First-principles data

Compound & Symmetry & Method & Capacity for Na of the first step of oxidation [mAh/g] & Capacity for Na of the first step of reduction [mAh/g] \\
\hline
Na$_4$SnO$_4$ & I$\bar{4}$ & r2SCAN+rVV10 & 98 & 195 \\